Computed values

PBE predicts that orthorhombic Na₂CoS₂ (space group Ibam, orthorhombic) has a maximum on-site magnetic moment of 1.77 μ_B, a magnetization of 0.00 T and an energy change from FM to the most stable non-FM ordering of -70 meV per magnetic atom.